DFT results

Q: What does r2SCAN meta-GGA give for Y₃Sc [P6₃/mmc]?
A: The mean energy for a set of vacant lattice sites is 2.13 eV.

Q: What does r2SCAN+U+rVV10 give for TlCa₂MnCl₈ [P2/m]?
A: The m*_h,b is 0.66 m0, the hole eff. mass (11° from [10−1]) is 3.6 m0 and the hole eff. mass (14° from [101]) is 20 m0.